Computed values

GaSb–AlSb alloy (40% AlSb) doped with Be to 10^19.91 cm⁻³, grown at 700 °C, anion share 1 and a hydrogen partial pressure of 10^−3 bar, with a post-growth anneal at 350 °C
functional: HSE (33% exact exchange) with PBEsol spin-orbit shift
acceptor ionization energy: 0.0184 eV

crystal of ZnO with lithium doping of 10^15.1 per cm³, thermally annealed at 1100 °C following 1100 °C growth at anion share 0.81 under hydrogen at 10^0 bar
functional: HSE (33% exact exchange) with charged-cell correction
remark: hydrogen from H2 or its compound with the anion, whichever gives it the lower chemical potential
acceptor ionization energy: 0.499 eV

GeO2, doped with 10^15 cm⁻³ Ga, grown at 1100 °C with anion share 1 and 10^0 bar of hydrogen, annealed at 1100 °C
functional: VASP (PBEsol with hybrid band edges)
remark: hydrogen from H2 or its compound with the anion, whichever gives it the lower chemical potential
acceptor ionization energy: 0.178 eV

SnSe co-doped with 10^18.63 cm⁻³ Na and 10^19.4 cm⁻³ Pb and grown at 290 °C with an anion share of 1
functional: HSE (33% exact exchange)
acceptor ionization energy: 0.00300 eV